Task: estimate the PET-MAD-S 1.6 (machine-learned potential) result for Nb5Zn (space group P-62m).
Answer: unit-cell volume 107.6 Å³ and number of atoms in the cell 6